Simulation summary

Compound & Symmetry & measured & Method & Constant-volume heat capacity at 50 K [J/(mol K)] & Constant-volume heat capacity at 100 K [J/(mol K)] & Constant-volume heat capacity at 200 K [J/(mol K)] & Constant-volume heat capacity at 298 K [J/(mol K)] & Constant-volume heat capacity at 600 K [J/(mol K)] & Constant-volume heat capacity at 1000 K [J/(mol K)] \\
\hline
FeVSbO$_6$ & P4$_2$nm & - & r²SCAN+U & 13.5 & 53.1 & 123.3 & 163.8 & 205.2 & 216.9 \\
YCoB2 & Pnma & - & r²SCAN & 8.4 & 30.4 & 58.4 & 74.0 & 91.2 & 96.4 \\
Mg$_2$ZnP$_2$ & P3m1 & - & r²SCAN & 24.5 & 63.5 & 100.5 & 112.5 & 121.5 & 123.5 \\
ZrPtGe & F$\bar{4}$3m & - & r²SCAN & 20.1 & 48.0 & 66.0 & 70.8 & 73.8 & 74.4 \\
Zr$_5$C$_4$N & R$\bar{3}$m & - & r²SCAN & 16 & 68 & 147 & 189 & 231 & 243 \\
TlSc$_3$(BO$_3$)$_4$ & R32 & - & r²SCAN & 42 & 124 & 246 & 318 & 424 & 468 \\
monobasic lead sulfate (Pb$_2$O(SO$_4$)) & C2/m & heat capacity 150.16 J/(mol K) (298 K) & r²SCAN & 59.2 & 90.4 & 124.8 & 147.2 & 179.2 & 191.2 \\
BaCaFeN$_2$ & C2/m & - & r²SCAN & 25.0 & 56.0 & 90.5 & 105.0 & 119.0 & 122.5 \\
orthorhombic strontium cerate (SrCeO3) & - & - & r²SCAN & 24.5 & 58.0 & 94.5 & 108.5 & 120.0 & 123.0 \\
TaMoN & P4/nmm & - & r²SCAN & 9.9 & 29.4 & 50.7 & 60.9 & 70.8 & 73.2 \\
Zr$_3$V$_3$C & Fd$\bar{3}$m & - & r²SCAN & 38.5 & 97.3 & 142.1 & 157.5 & 170.1 & 172.9 \\
AgScSnS$_4$ & Imma & - & r²SCAN & 45.5 & 95.9 & 144.9 & 159.6 & 170.8 & 172.9 \\
YMoN$_3$ & Pmc2$_1$ & - & r²SCAN & 13.5 & 39.0 & 73.0 & 92.0 & 113.5 & 120.5 \\
YFeF5 & C2/c & - & r²SCAN+U & 35.0 & 81.9 & 131.6 & 151.2 & 168.0 & 172.2 \\
Tb3Mn2C6 & P63/m & - & r²SCAN & 42 & 96 & 165 & 202 & 246 & 263 \\
Ac$_2$O$_2$Se & P$\bar{3}$m1 & - & r²SCAN & 37.0 & 72.0 & 102.5 & 113.5 & 121.5 & 123.5 \\